{"compound": "Ag₂InAu", "space_group": "P4/mmm, No. 123", "method": "LDA", "volume of the conventional unit cell [Å³]": 68.68, "number of formula units Z": 1, "volume per atom [Å³]": 17.17}
{"compound": "CdCrSSe", "space_group": "R3m, No. 160", "method": "PBEsol", "volume of the conventional unit cell (hexagonal axes) [Å³]": 223.8, "number of formula units Z": 3}
{"compound": "Bi2CF2", "space_group": "P-3m1", "method": "vdW-DF-cx", "volume of the conventional unit cell (5 atoms) [Å³]": 83.72, "volume per atom [Å³]": 16.74}
{"compound": "Ru₂Rh", "space_group": "I4/mmm, No. 139", "method": "PBEsol", "volume of the conventional unit cell [Å³]": 80.46, "number of atoms in the cell": 6, "volume per atom [Å³]": 13.41}
{"compound": "In₂Ga₄N₃Sb₃", "space_group": "P3m1, No. 156", "method": "PET-OMat-S (machine-learned potential)", "volume of the conventional unit cell (12 atoms) [Å³]": 258.9}
{"compound": "CuNi₂(SeO₃)₂Cl₂", "space_group": "C2/m, No. 12", "method": "r2SCAN+U+rVV10", "volume of the conventional unit cell [Å³]": 366.9, "number of atoms in the cell": 26, "volume per atom [Å³]": 14.11}
{"compound": "CsAlS₂", "space_group": "C2/c, No. 15", "method": "SevenNet-l3i5 (machine-learned potential)", "volume of the conventional unit cell (16 atoms) [Å³]": 523.9}
{"compound": "ScZr₄Ru₃", "space_group": "P4/mmm, No. 123", "method": "PBEsol", "volume of the conventional unit cell (Z = 1) [Å³]": 145.7, "volume per atom [Å³]": 18.21}